DFT results

Task: estimate the r2SCAN+rVV10 result for triclinic C14H12ClNO3S [P-1, no. 2].
Answer: quadrupole coupling size (S) 9.57 MHz, highest NQR line (S) 4.80 MHz, field gradient Vzz (Cl) 35.0 ×10²¹ V/m², field gradient's asymmetry (Cl) 0.15, quadrupole coupling size (Cl) 69.2 MHz and highest NQR line (Cl) 34.7 MHz

Task: estimate the r²SCAN result for orthorhombic Sc3MgAl [Cmcm, no. 63].
Answer: quadrupole coupling size (Al) 0.639 MHz and highest NQR line (Al) 0.190 MHz

Task: estimate the r²SCAN result for LaSbS3 [Pnma].
Answer: quadrupole coupling size (Sb) 325 MHz and highest NQR line (Sb) 97.2 MHz

Q: What does r²SCAN give for Sr2Y2Ge2O [I4/mmm]?
A: The quadrupole coupling size (O) is 0.995 MHz and the highest NQR line (O) is 0.298 MHz.

Q: What does r²SCAN give for Ti3NbN [C2/m]?
A: The quadrupole coupling size (N) is 0.674 MHz and the highest NQR line (N) is 0.670 MHz.

Task: estimate the r²SCAN result for tetragonal SrPdAl5 [P4/mmm, no. 123].
Answer: quadrupole coupling size (Pd) 15.0 MHz and highest NQR line (Pd) 4.49 MHz

Q: What does r²SCAN give for Sc4Pt7Ga6 [Im-3m]?
A: The quadrupole coupling size (Ga) is 7.74 MHz and the highest NQR line (Ga) is 3.87 MHz.

Q: What does r²SCAN give for monoclinic Na3LiBi2O6 [C2/m, no. 12]?
A: The quadrupole coupling size (Bi) is 67.5 MHz and the highest NQR line (Bi) is 11.2 MHz.

Q: What does r2SCAN+rVV10 give for triclinic C15H19IN2O2S [P-1, no. 2]?
A: The quadrupole coupling size (I) is 126 MHz and the highest NQR line (I) is 35.2 MHz.

Task: estimate the r2SCAN+rVV10 result for orthorhombic CsK2InBi2 [Ibam, no. 72].
Answer: quadrupole coupling size (K) 3.16 MHz, highest NQR line (K) 1.60 MHz, field gradient Vzz (In) -0.89 ×10²¹ V/m², field gradient's asymmetry (In) 0.68, quadrupole coupling size (In) 16.7 MHz and highest NQR line (In) 2.68 MHz

Q: What does r²SCAN give for orthorhombic Ba2CuF6 [Cmce, no. 64]?
A: The quadrupole coupling size (Cu) is 88.6 MHz and the highest NQR line (Cu) is 44.4 MHz.

Q: What does r2SCAN+rVV10 give for triclinic C8H8INO4S [P-1, no. 2]?
A: The quadrupole coupling size (S) is 6.21 MHz, the highest NQR line (S) is 3.12 MHz, the field gradient Vzz (I) is 114 ×10²¹ V/m², the field gradient's asymmetry (I) is 0.10, the quadrupole coupling size (I) is 1893 MHz and the highest NQR line (I) is 567 MHz.